First-principles data

## YPdCu4 (F-43m, No. 216)
r2SCAN meta-GGA results
lightness (L*): 76
CIELAB a*: 2
b* coordinate in CIELAB colour space: -5
C*: 5

## Ti5Ga2C3 (R-3m, No. 166)
r2SCAN meta-GGA results
lightness (L*): 76
CIELAB a*: 3
b* coordinate in CIELAB colour space: 2
C*: 3

## SrPt2GeSi (P4/nmm, No. 129)
r2SCAN meta-GGA results
lightness (L*): 81
CIELAB a*: -3
b* coordinate in CIELAB colour space: 15
C*: 15

## ZrAuAl (P-6m2, No. 187)
r2SCAN meta-GGA results
lightness (L*): 76
CIELAB a*: 1
b* coordinate in CIELAB colour space: 3
C*: 3

## RhIr2 (Immm, No. 71)
r2SCAN meta-GGA results
lightness (L*): 90
CIELAB a*: -1
b* coordinate in CIELAB colour space: 0.00
C*: 1

## YbRhSn (P-62m)
r2SCAN meta-GGA results
lightness (L*): 77
CIELAB a*: 2
b* coordinate in CIELAB colour space: 1
C*: 2

## Ni6ZnAl (P4/mmm, No. 123)
r2SCAN meta-GGA results
lightness (L*): 85
CIELAB a*: -1
b* coordinate in CIELAB colour space: 3
C*: 4

## Y2Zn2Ga3 (Cmcm, No. 63)
r2SCAN meta-GGA results
lightness (L*): 80
CIELAB a*: -2
b* coordinate in CIELAB colour space: -1
C*: 2

## PdPt6B3 (P1, No. 1)
r2SCAN meta-GGA results
lightness (L*): 78
CIELAB a*: 2
b* coordinate in CIELAB colour space: 2
C*: 3

## Mg4IrPt2 (R-3m)
r2SCAN meta-GGA results
lightness (L*): 84
CIELAB a*: 1
b* coordinate in CIELAB colour space: 6
C*: 6

## TiV5Mo2 (I4/mmm, No. 139)
r2SCAN meta-GGA results
lightness (L*): 79
CIELAB a*: -1
b* coordinate in CIELAB colour space: 3
C*: 3

## Mg4In2Ga3 (C2/m, No. 12)
r2SCAN meta-GGA results
lightness (L*): 93
CIELAB a*: 0.00
b* coordinate in CIELAB colour space: 0.00
C*: 0.00

## LiY2Te3 (Immm, No. 71)
r²SCAN+rVV10 results
lightness (L*): 54
CIELAB a*: -2
b* coordinate in CIELAB colour space: -10
C*: 10

## YPd2Ga (Pnma)
r2SCAN meta-GGA results
lightness (L*): 77
CIELAB a*: 2
b* coordinate in CIELAB colour space: 2
C*: 3

## Ba2Zn4AlSi3 (P-4m2, No. 115)
r2SCAN meta-GGA results
lightness (L*): 76
CIELAB a*: 1
b* coordinate in CIELAB colour space: -6
C*: 6

## Sc2MnSi2 (P4/mbm, No. 127)
r2SCAN meta-GGA results
lightness (L*): 73
CIELAB a*: -2
b* coordinate in CIELAB colour space: 1
C*: 2

## PrTiGe (P4/nmm, No. 129)
r2SCAN meta-GGA results
lightness (L*): 74
CIELAB a*: 0.00
b* coordinate in CIELAB colour space: 1
C*: 1

## Ti2Ni3Rh3 (Pmmm, No. 47)
r2SCAN meta-GGA results
lightness (L*): 85
CIELAB a*: -1
b* coordinate in CIELAB colour space: -1
C*: 1

## Mg3HfZr3 (P63/m)
r2SCAN meta-GGA results
lightness (L*): 80
CIELAB a*: -1
b* coordinate in CIELAB colour space: -3
C*: 3

## SrCa2Zn2In2 (R-3m, No. 166)
r2SCAN meta-GGA results
lightness (L*): 82
CIELAB a*: -1
b* coordinate in CIELAB colour space: 11
C*: 11

## ZrNb2C3 (Immm)
r2SCAN meta-GGA results
lightness (L*): 63
CIELAB a*: 7
b* coordinate in CIELAB colour space: -1
C*: 7

## CaPtGe3 (I4mm, No. 107)
r2SCAN meta-GGA results
lightness (L*): 75
CIELAB a*: 5
b* coordinate in CIELAB colour space: -4
C*: 6

## Ca2NiPt3Sb4 (P-4m2, No. 115)
r2SCAN meta-GGA results
lightness (L*): 71
CIELAB a*: 7
b* coordinate in CIELAB colour space: 3
C*: 8

## ScNiAl4 (Pmma, No. 51)
r2SCAN meta-GGA results
lightness (L*): 83
CIELAB a*: 0.00
b* coordinate in CIELAB colour space: 2
C*: 2